Computed values

Compound & Space group & Theory & Unit cell volume (Z = 8) [Å³] \\
\hline
SnO2 & C2/m, no. 12 & PBEsol & 338.8 \\